{"formula": "Ti2Ni3Al", "sg": "P4/mmm", "xc": "r2SCAN", "reflection dip wavelength λ_dip [nm]": 650, "R_min at the reflectivity dip [%]": 35}
{"formula": "monoclinic CsBaVTe4", "sg": "#11", "xc": "r2SCAN+rVV10", "modulus of the barium nuclear quadrupole coupling e²Qq/h [MHz]": 35.2, "highest-frequency Ba NQR line [MHz]": 18.2, "principal component of the electric field gradient at the vanadium site [×10²¹ V/m²]": -1.57, "η of the EFG at V": 0.11, "modulus of the vanadium nuclear quadrupole coupling e²Qq/h [MHz]": 1.98, "highest-frequency V NQR line [MHz]": 0.424}
{"formula": "GdFeO3", "sg": "Pnma", "xc": "r2SCAN", "shear modulus of elasticity [GPa]": 85, "modulus of elasticity [GPa]": 221}
{"formula": "tetragonal ScTiNb", "sg": "#129", "xc": "r2SCAN", "remark": "metallic, and in good metals electrons carry most of the heat", "B/G": 2.29, "longitudinal sound velocity [km s⁻¹]": 5.21, "transverse wave speed c_T [km s⁻¹]": 2.74, "average elastic wave velocity v_m [km s⁻¹]": 3.06, "Debye temp. [K]": 334, "lower limit of lattice thermal conductivity [W/m-K]": 0.80}
{"formula": "hexagonal NaBaBi", "sg": "#189", "case": "300 K", "xc": "r2SCAN+rVV10", "frequency at 50% cumulative lattice thermal conductivity [cm^-1]": 37, "frequency at 90% cumulative lattice thermal conductivity [cm^-1]": 62}
{"formula": "rhombohedral ZnAlPSe", "sg": "#160", "xc": "r2SCAN", "high-frequency relative permittivity": 6.84, "ionic contribution to the dielectric constant": 2.61, "refraction index": 2.62, "refractive index anisotropy (Δn)": 0.037, "normal-incidence reflectance below the band gap": 0.200, "electronic part of the polarisability (α_el) [Å³ per formula unit]": 13.6}
{"formula": "trigonal LaCuZnP2", "sg": "#156", "case": "300 K", "xc": "r2SCAN", "median group speed of heat-carrying modes in the direction of poorest heat conduction [km s⁻¹]": 1.8, "median relaxation time τ of the heat carriers in the most thermally resistive direction [ps]": 15}
{"formula": "CaMo0.5Mn0.5O3", "sg": "#62", "case": "randomly mixed alloy", "xc": "r2SCAN+U", "volume [Å^3/atom]": 11.6}
{"formula": "rhombohedral Tl2CdIn3F12", "sg": "#166", "xc": "r2SCAN", "E_form [eV per atom]": -2.45}
{"formula": "TaW8", "sg": "I4/mmm", "xc": "revTPSS", "volume [Å^3/atom]": 15.8}
{"formula": "tetragonal Ti2Ag", "sg": "#139", "case": "Ag(3d5/2) photoemission peak", "xc": "HSE06", "binding energy with respect to E_F [eV]": 366.65}
{"formula": "tetragonal BeGaAlSe4", "sg": "#82", "case": "+1.6% (001) biaxial strain", "xc": "B3LYP+SOC", "lowest Γ-point phonon frequency excluding acoustic modes (imaginary reported as negative) [cm^-1]": 97.82}
{"formula": "orthorhombic CaRhBi2", "sg": "#63", "xc": "r2SCAN+rVV10", "small-sphere absorption in water over the 400–700 nm range [μm²/μm³]": 15, "small-sphere absorption in water over the 700–1350 nm range [μm²/μm³]": 6.7}
{"formula": "tetragonal Mg15ZnO16", "sg": "#123", "case": "600 K", "xc": "r2SCAN", "intragranular κ_lat along the a axis (grain size 100 nm) [W/m-K]": 8.8, "phonon thermal conductivity in the b direction inside one 100 nm grain [W/m-K]": 8.8, "c-axis lattice thermal conductivity of a single 100 nm grain [W/m-K]": 8.5}
{"formula": "Mg3Au3Zn2", "sg": "Immm", "xc": "r2SCAN", "small-sphere absorption in water over the 400–700 nm range [μm²/μm³]": 11, "small-sphere absorption in water over the 700–1350 nm range [μm²/μm³]": 1.8}
{"formula": "Rb2Na3I5", "sg": "C2/m", "xc": "r2SCAN+rVV10", "nearest-neighbour bond length d(Na–I) [Å]": 3.06, "nearest-neighbour bond length d(Rb–I) [Å]": 3.64}